First-principles data

Calculations on aluminum replacing titanium in Ti2O(PO4)2 in P-1 (2i site at (0.14, 0.38, 0.31), under the growth conditions most favorable for the defect) with r2SCAN with HSE06 band edges (remark: further charges may be stable) yield a defect formation energy ΔH_D,q (q = +1, E_F = E_V) of 1.63 eV and a defect formation energy ΔH_D,q (q = -1, E_F = E_V) of 2.94 eV.